First-principles data

MgZn2O3 in #160 (thickness: 300, lifetime: 1) was studied in a device simulation on DFT inputs, where its spectral responsivity Rλ at λ = 222 nm equals 158 mA/W, its base-10 logarithm of the current density (nA/cm²) under solar irradiation equals 3.6, its external quantum efficiency (EQE) at a wavelength of 222 nm equals 88 % and its long-wave response cut-off λ50% (half of peak) equals 310 nm.